Calculated properties

Pd₆AuSb₂ [C2/m, #12] by DFT-r2SCAN → E_hull 70 meV per atom, atomization energy per atom 4.00 eV atom⁻¹, D(E_F) 0.42 per eV per atom, γ_bare 9.00 mJ/(mol K²), density 11.92 g/cm^3, SOC-corrected formation energy -0.311 eV atom⁻¹
Zr4AlGeC2 [P-6m2] by DFT-r2SCAN → E_hull 84 meV per atom, atomization energy per atom 6.51 eV atom⁻¹, D(E_F) 0.36 per eV per atom, γ_bare 6.72 mJ/(mol K²), density 5.98 g/cm^3
La₂CuGa₇ [P4mm, #99] by DFT-r2SCAN → E_hull 0.0 meV per atom, atomization energy per atom 3.76 eV atom⁻¹, D(E_F) 0.23 per eV per atom, γ_bare 5.5 mJ/(mol K²), density 6.99 g/cm^3
WGaAl₄ [P6₃22, #182] by DFT-r2SCAN → E_hull 33 meV per atom, atomization energy per atom 4.32 eV atom⁻¹, D(E_F) 0.13 per eV per atom, γ_bare 1.92 mJ/(mol K²), density 6.62 g/cm^3, SOC-corrected formation energy -0.115 eV atom⁻¹
Y₂Ni₄SnGe₃ [P-4m2, #115] by DFT-r2SCAN → E_hull 24 meV per atom, atomization energy per atom 4.82 eV atom⁻¹, D(E_F) 0.55 per eV per atom, γ_bare 13.1 mJ/(mol K²), density 7.52 g/cm^3, SOC-corrected formation energy -0.643 eV atom⁻¹
Ba₆Zn₂Al [Immm, #71] by DFT-r2SCAN → E_hull 50 meV per atom, atomization energy per atom 2.19 eV atom⁻¹, D(E_F) 0.82 per eV per atom, γ_bare 17.46 mJ/(mol K²), density 4.11 g/cm^3
La₂Ni₄AuSn₃ [P-4m2, #115] by DFT-r2SCAN → E_hull 57 meV per atom, atomization energy per atom 4.49 eV atom⁻¹, D(E_F) 0.72 per eV per atom, γ_bare 17.0 mJ/(mol K²), density 8.86 g/cm^3, SOC-corrected formation energy -0.523 eV atom⁻¹
Ca₆Sn₂P [P-62m, #189] by DFT-r2SCAN → E_hull 109 meV per atom, atomization energy per atom 3.27 eV atom⁻¹, D(E_F) 0.37 per eV per atom, γ_bare 7.92 mJ/(mol K²), density 3.16 g/cm^3, SOC-corrected formation energy -0.778 eV atom⁻¹
La2PdAgZn4 [Amm2] by DFT-r2SCAN → E_hull 22 meV per atom, atomization energy per atom 3.05 eV atom⁻¹, D(E_F) 0.47 per eV per atom, γ_bare 8.80 mJ/(mol K²), density 7.73 g/cm^3
CrFeCo₁₄ [P4/mmm, #123] by DFT-r2SCAN → E_hull 84 meV per atom, atomization energy per atom 4.59 eV atom⁻¹, D(E_F) 0.65 per eV per atom, γ_bare 24.5 mJ/(mol K²), density 8.78 g/cm^3
Li₄Au₅ [I4/mmm, #139] by DFT-r2SCAN → E_hull 17 meV per atom, atomization energy per atom 3.09 eV atom⁻¹, D(E_F) 0.18 per eV per atom, γ_bare 3.87 mJ/(mol K²), density 11.89 g/cm^3, SOC-corrected formation energy -0.488 eV atom⁻¹
Mg₂CrPd₅ [Pbam, #55] by DFT-r2SCAN → E_hull 31 meV per atom, atomization energy per atom 3.87 eV atom⁻¹, D(E_F) 0.55 per eV per atom, γ_bare 10.32 mJ/(mol K²), density 8.63 g/cm^3
YAu₄Ge₂ [Cmmm, #65] by DFT-r2SCAN → E_hull 85 meV per atom, atomization energy per atom 4.01 eV atom⁻¹, D(E_F) 0.28 per eV per atom, γ_bare 4.62 mJ/(mol K²), density 12.58 g/cm^3, SOC-corrected formation energy -0.365 eV atom⁻¹
LaCoIn₂Bi [P4/mmm, #123] by r²SCAN+rVV10 → E_hull 152 meV per atom, atomization energy per atom 3.79 eV atom⁻¹, D(E_F) 0.68 per eV per atom, γ_bare 8.05 mJ/(mol K²), density 8.38 g/cm^3, SOC-corrected formation energy -0.395 eV atom⁻¹
murchisite (Cr₅S₆) by DFT-r2SCAN → E_hull 0.0 meV per atom, atomization energy per atom 4.17 eV atom⁻¹, D(E_F) 0.49 per eV per atom, γ_bare 12.6 mJ/(mol K²), density 4.11 g/cm^3 [experiment: density 4.26 g/cm³ (trigonal)]
SrAg₄Zn₂ [I4/mmm, #139] by DFT-r2SCAN → E_hull 48 meV per atom, atomization energy per atom 2.47 eV atom⁻¹, D(E_F) 0.34 per eV per atom, γ_bare 5.53 mJ/(mol K²), density 8.01 g/cm^3
MoPd2Pt3 [Cmmm] by DFT-r2SCAN → E_hull 33 meV per atom, atomization energy per atom 5.34 eV atom⁻¹, D(E_F) 0.77 per eV per atom, γ_bare 10.92 mJ/(mol K²), density 16.43 g/cm^3, SOC-corrected formation energy -0.188 eV atom⁻¹
Ga₅Al₇ [C2/m, #12] by DFT-r2SCAN → E_hull 91 meV per atom, atomization energy per atom 3.19 eV atom⁻¹, D(E_F) 0.36 per eV per atom, γ_bare 10.2 mJ/(mol K²), density 4.50 g/cm^3
BaLa2Co3O9 [P-3] by r²SCAN+U → E_hull 48 meV per atom, D(E_F) 0.08 per eV per atom, γ_bare 3.0 mJ/(mol K²), density 7.01 g/cm^3
Sr₃Rh₄Zn₂ [C2/m, #12] by DFT-r2SCAN → E_hull 4 meV per atom, atomization energy per atom 3.72 eV atom⁻¹, D(E_F) 0.62 per eV per atom, γ_bare 13.05 mJ/(mol K²), density 6.71 g/cm^3
Y3Sn5Bi2 [Cmmm] by r²SCAN+rVV10 → E_hull 93 meV per atom, atomization energy per atom 4.12 eV atom⁻¹, D(E_F) 0.42 per eV per atom, γ_bare 9.8 mJ/(mol K²), density 7.90 g/cm^3, SOC-corrected formation energy -0.563 eV atom⁻¹
Mg4Zn2Ga [R-3m] by DFT-r2SCAN → E_hull 111 meV per atom, atomization energy per atom 1.83 eV atom⁻¹, D(E_F) 0.38 per eV per atom, γ_bare 6.23 mJ/(mol K²), density 3.60 g/cm^3
LaNiAg [Cmcm, #63] by DFT-r2SCAN → E_hull 19 meV per atom, atomization energy per atom 4.09 eV atom⁻¹, D(E_F) 0.72 per eV per atom, γ_bare 5.07 mJ/(mol K²), density 7.96 g/cm^3
MgFe₂B₄ [Immm, #71] by DFT-r2SCAN → E_hull 74 meV per atom, atomization energy per atom 5.27 eV atom⁻¹, D(E_F) 0.25 per eV per atom, γ_bare 4.13 mJ/(mol K²), density 5.01 g/cm^3